formula  space group  case  method  phonon frequency below which 50% of the heat is carried [cm-1]  phonon frequency below which 90% of the heat is carried [cm-1]
Ba1 O8 S2 Zn1  P-3  absolute temperature 300 K  r²SCAN  55  164